Compound & Symmetry & Theory & Energy above the convex hull [meV atom⁻¹] & Crystal binding energy relative to isolated atoms [eV/atom] & Mass density [g cm⁻³] \\
\hline
Rb6MoP4 & P63mc & r2SCAN+rVV10 & 0.0 & 2.81 & 3.19 \\
CsK2NbO4 & I-42m & r²SCAN & 2 & 4.91 & 3.55 \\